VFe2Zn (P4/mmm)
functional: DFT (r2SCAN)
plasma frequency: 2.39 eV
rms Fermi velocity: 2.20 ×10⁵ m/s
resistivity times mean free path: 25.5 ×10⁻¹⁶ Ω m²
lowest plasma frequency: 1.00 eV
highest plasma frequency: 2.84 eV
resistivity times mean free path along best axis: 18.0 ×10⁻¹⁶ Ω m²

LaTiTaGe2 (I-4m2)
functional: DFT (r2SCAN)
states at the Fermi level: 0.63 per eV per atom

CeRuH4 (Cmcm)
functional: DFT (r2SCAN)
magnetisation: 0.23 T

Tl2PBi (I-42d)
functional: DFT (PBEsol)
density of states within about 0.2 eV of the Fermi level: 0.126 states/eV per atom

SrNi2Sb2 (I4/mmm)
functional: hybrid DFT (HSE06)
remark: doubtful: it includes the strain energy of another functional's geometry
formation energy: -0.62 eV/atom

Ag2BeSiSe4 (I-4), holes
functional: r2SCAN + SOC
Seebeck coefficient at 900 K (doping 1e+18 per cm³): 792 μV/K
Seebeck coefficient at 900 K (doping 1e+19 per cm³): 593 μV/K
Seebeck coefficient at 900 K (doping 1e+20 per cm³): 395 μV/K
Seebeck coefficient at 900 K (doping 1e+21 per cm³): 199 μV/K

Mg2VN3 (Cmc21), Dy on Mg's site
functional: r2SCAN with HSE06 band edges
remark: further charges may be stable; 4f levels left out
transition level above valence band (+1/0): 2.58 eV
transition level below conduction band (+1/0): 0.47 eV

Au6ZnGa (P-1)
functional: DFT (r2SCAN)
electrons per atom (filled shells, Au 5d): 9.7
band centre from the Fermi level (filled shells, Au 5d): -4.64 eV
electrons per atom (filled shells, Zn 3d): 10
band centre from the Fermi level (filled shells, Zn 3d): -7.71 eV
electrons per atom (filled shells, Ga 4s): 1.5
band centre from the Fermi level (filled shells, Ga 4s): -6.68 eV